First-principles data

Crystal & Space group & Method & Result \\
\hline
AlRhCoGe$_2$ & P3m1 & DFT (r2SCAN) & volume of the conventional unit cell 72.25 Å³; number of atoms in the cell 5 \\
GaLaSe$_2$ & Pmn2$_1$ & hybrid DFT (HSE06) & cell volume 199.1 Å³; number of atoms in the cell 8 \\